compound	symmetry	functional	electronic specific heat coefficient γ calculated with r2SCAN [mJ/(mol K²)]
orthorhombic LuPt5	No. 65	r2SCAN with the coupling to phonons	22.84
hexagonal Sc2Tc3Ru	No. 194	r2SCAN with the coupling to phonons	32.40